trigonal Cd2Ba2O2SeTe in P3m1
functional: PBEsol
C13: 30.70 GPa
C33: 56.32 GPa
C44: 21.12 GPa
νH: 0.314
longitudinal sound velocity vl (polycrystalline): 3.532 km s⁻¹
transverse wave speed cT in a polycrystalline solid: 1.841 km s⁻¹